Calculated properties

GaAs/In₀.₆₂₅Ga₀.₃₇₅As₀.₀₆₂₅P₀.₉₃₇₅ heterojunction, (001) orientation, at the in-plane lattice constant of GaAs
functional: HSE06 with spin–orbit coupling
band offset CBM(second layer) − CBM(first layer): 0.003 eV
band offset VBM(first layer) − VBM(second layer): 0.363 eV
calculated band gap Eg of the first layer: 1.304 eV
calculated band gap Eg of the second layer: 1.670 eV

MgS/ZnS₀.₆₈₇₅Se₀.₀₆₂₅Te₀.₂₅ heterojunction, (001) orientation, at the in-plane lattice constant of MgS
functional: HSE06 with spin–orbit coupling
band offset CBM(second layer) − CBM(first layer): -0.414 eV
band offset VBM(first layer) − VBM(second layer): -1.877 eV
calculated band gap Eg of the first layer: 4.539 eV
calculated band gap Eg of the second layer: 2.248 eV

GaAs0.375P0.5Sb0.125/GaAs0.5P0.5 on AlP(001)
functional: HSE06 with spin–orbit coupling
band offset CBM(second layer) − CBM(first layer): 0.079 eV
band offset VBM(first layer) − VBM(second layer): 0.236 eV
calculated band gap Eg of the first layer: 1.558 eV
calculated band gap Eg of the second layer: 1.873 eV

MgS₁₋ₓTeₓ (x = 0.125)/ZnSe₁₋ₓTeₓ (x = 0.1875) heterojunction, (001) orientation, at the in-plane lattice constant of GaAs
functional: HSE06 with spin–orbit coupling
band offset CBM(second layer) − CBM(first layer): -0.402 eV
band offset VBM(first layer) − VBM(second layer): -0.992 eV
calculated band gap Eg of the first layer: 3.401 eV
calculated band gap Eg of the second layer: 2.006 eV

Cd₀.₁₈₇₅Mg₀.₈₁₂₅S₀.₅Te₀.₅/GaP₁₋ₓSbₓ (x = 0.875) heterojunction, (110) orientation, at the in-plane lattice constant of GaP₀.₁₂₅Sb₀.₈₇₅
functional: HSE06 with spin–orbit coupling
remark: this method failed a lab check: barrier for electrons
band offset CBM(second layer) − CBM(first layer): -0.280 eV

In₀.₃₇₅Ga₀.₆₂₅As₀.₅₆₂₅P₀.₄₃₇₅/AlAs heterojunction, (001) orientation, at the in-plane lattice constant of GaAs
functional: HSE06 with spin–orbit coupling
band offset CBM(second layer) − CBM(first layer): 0.191 eV
band offset VBM(first layer) − VBM(second layer): 0.459 eV
calculated band gap Eg of the first layer: 1.321 eV
calculated band gap Eg of the second layer: 1.971 eV

In₀.₂₅Al₀.₃₁₂₅Ga₀.₄₃₇₅N/In₀.₀₆₂₅Al₀.₆₂₅Ga₀.₃₁₂₅N heterojunction, (0001) orientation, at the in-plane lattice constant of ZnO
functional: HSE06 with spin–orbit coupling
band offset CBM(second layer) − CBM(first layer): 0.796 eV
calculated band gap Eg of the first layer: 2.881 eV
calculated band gap Eg of the second layer: 3.950 eV

Al0.0625Ga0.9375As0.1875Sb0.8125/Al0.25Ga0.75As0.625Sb0.375 on GaAs0.5Sb0.5(001)
functional: HSE06 with spin–orbit coupling
band offset CBM(second layer) − CBM(first layer): -0.130 eV
band offset VBM(first layer) − VBM(second layer): 0.428 eV
calculated band gap Eg of the first layer: 0.697 eV
calculated band gap Eg of the second layer: 0.995 eV

In₀.₁₂₅Al₀.₆₈₇₅Ga₀.₁₈₇₅As/In₀.₀₆₂₅Al₀.₆₂₅Ga₀.₃₁₂₅As heterojunction, (001) orientation, at the in-plane lattice constant of In₀.₅₆₂₅Al₀.₄₃₇₅P
functional: HSE06 with spin–orbit coupling
band offset CBM(second layer) − CBM(first layer): 0.0147 eV
band offset VBM(first layer) − VBM(second layer): -0.0279 eV
calculated band gap Eg of the first layer: 1.94 eV
calculated band gap Eg of the second layer: 1.92 eV

Sr₀.₅Pb₀.₅Ti₀.₇₅Ge₀.₂₅O₃/YGaₓIn₁₋ₓO₃ (x = 0.5) heterojunction, (001) orientation, at the in-plane lattice constant of KTaO₃
functional: a dielectric-dependent hybrid with spin–orbit coupling
remark: this method failed a lab check: barrier for electrons
band offset CBM(second layer) − CBM(first layer): 1.569 eV

InₓGa₁₋ₓP (x = 0.5)/Si₁₋ₓGeₓ (x = 0.875) heterojunction, (110) orientation, at the in-plane lattice constant of GaAs
functional: HSE06 with spin–orbit coupling
remark: this method failed a lab check: barrier for electrons
band offset CBM(second layer) − CBM(first layer): -0.257 eV

Cd₀.₄₃₇₅Mg₀.₅₆₂₅S₀.₅₆₂₅Te₀.₄₃₇₅/GaSb heterojunction, (110) orientation, at the in-plane lattice constant of InAs
functional: HSE06 with spin–orbit coupling
remark: this method failed a lab check: barrier for electrons
band offset CBM(second layer) − CBM(first layer): 0.0933 eV

In0.4375Al0.375Ga0.1875As/GaAs0.75P0.25 on GaAs(110)
functional: HSE06 with spin–orbit coupling
band offset CBM(second layer) − CBM(first layer): 0.040 eV
band offset VBM(first layer) − VBM(second layer): 0.096 eV
calculated band gap Eg of the first layer: 1.332 eV
calculated band gap Eg of the second layer: 1.468 eV

InₓAl₁₋ₓP (x = 0.3125)/AlₓGa₁₋ₓAs (x = 0.25) heterojunction, (001) orientation, at the in-plane lattice constant of GaAs
functional: HSE06 with spin–orbit coupling
band offset CBM(second layer) − CBM(first layer): 0.192 eV
band offset VBM(first layer) − VBM(second layer): -0.655 eV
calculated band gap Eg of the first layer: 2.087 eV
calculated band gap Eg of the second layer: 1.623 eV

Al0.375Ga0.625As0.0625Sb0.9375/In0.5Al0.5As0.5625Sb0.4375 on InAs(001)
functional: HSE06 with spin–orbit coupling
band offset CBM(second layer) − CBM(first layer): -0.354 eV
band offset VBM(first layer) − VBM(second layer): 0.342 eV
calculated band gap Eg of the first layer: 1.037 eV
calculated band gap Eg of the second layer: 1.024 eV

Hg₀.₂₅Mg₀.₇₅Se₀.₆₂₅Te₀.₃₇₅/CdSe₁₋ₓTeₓ (x = 0.4375) heterojunction, (001) orientation, at the in-plane lattice constant of CdS₀.₅Te₀.₅
functional: HSE06 with spin–orbit coupling
band offset CBM(second layer) − CBM(first layer): -0.338 eV
band offset VBM(first layer) − VBM(second layer): -0.325 eV
calculated band gap Eg of the first layer: 1.80 eV
calculated band gap Eg of the second layer: 1.13 eV

GaAs₁₋ₓSbₓ (x = 0.8125)/AlAs heterojunction, (001) orientation, at the in-plane lattice constant of In₀.₆₂₅Ga₀.₃₇₅As₀.₄₃₇₅P₀.₅₆₂₅
functional: HSE06 with spin–orbit coupling
band offset CBM(second layer) − CBM(first layer): -0.214 eV
band offset VBM(first layer) − VBM(second layer): 1.29 eV
calculated band gap Eg of the first layer: 0.684 eV
calculated band gap Eg of the second layer: 1.76 eV

In0.625Al0.375P/In0.6875Al0.1875Ga0.125P on In0.625Al0.375P(001)
functional: HSE06 with spin–orbit coupling
band offset CBM(second layer) − CBM(first layer): -0.196 eV
band offset VBM(first layer) − VBM(second layer): -0.114 eV
calculated band gap Eg of the first layer: 2.241 eV
calculated band gap Eg of the second layer: 1.931 eV

In0.5Ga0.5As/AlAs on AlAs(110)
functional: HSE06 with spin–orbit coupling
band offset CBM(second layer) − CBM(first layer): 0.415 eV
band offset VBM(first layer) − VBM(second layer): 0.798 eV
calculated band gap Eg of the first layer: 0.779 eV
calculated band gap Eg of the second layer: 1.99 eV

BaTiₓGe₁₋ₓO₃ (x = 0.5)/LaGaₓIn₁₋ₓO₃ (x = 0.5) heterojunction, (001) orientation, at the in-plane lattice constant of LaScO₃
functional: a dielectric-dependent hybrid with spin–orbit coupling
remark: this method failed a lab check: barrier for electrons
band offset CBM(second layer) − CBM(first layer): 1.033 eV

Cd₀.₆₂₅Mg₀.₃₇₅S₀.₁₂₅Te₀.₈₇₅/CdTe heterojunction, (001) orientation, at the in-plane lattice constant of CdTe
functional: HSE06 with spin–orbit coupling
band offset CBM(second layer) − CBM(first layer): -0.135 eV
band offset VBM(first layer) − VBM(second layer): -0.229 eV
calculated band gap Eg of the first layer: 1.630 eV
calculated band gap Eg of the second layer: 1.266 eV

GaAs₁₋ₓSbₓ (x = 0.75)/InₓGa₁₋ₓAs (x = 0.9375) heterojunction, (001) orientation, at the in-plane lattice constant of GaSb
functional: HSE06 with spin–orbit coupling
band offset CBM(second layer) − CBM(first layer): -0.583 eV
band offset VBM(first layer) − VBM(second layer): 0.499 eV
calculated band gap Eg of the first layer: 0.325 eV
calculated band gap Eg of the second layer: 0.241 eV

In0.125Ga0.875Sb/GaSb on InAs0.625Sb0.375(001)
functional: HSE06 with spin–orbit coupling
band offset CBM(second layer) − CBM(first layer): 0.073 eV
band offset VBM(first layer) − VBM(second layer): -0.030 eV
calculated band gap Eg of the first layer: 0.226 eV
calculated band gap Eg of the second layer: 0.268 eV

CdₓMg₁₋ₓSe (x = 0.6875)/CdS₁₋ₓSeₓ (x = 0.625) heterojunction, (001) orientation, at the in-plane lattice constant of Cd₀.₆₈₇₅Mg₀.₃₁₂₅Se
functional: HSE06 with spin–orbit coupling
band offset CBM(second layer) − CBM(first layer): -0.326 eV
band offset VBM(first layer) − VBM(second layer): -0.056 eV
calculated band gap Eg of the first layer: 1.956 eV
calculated band gap Eg of the second layer: 1.575 eV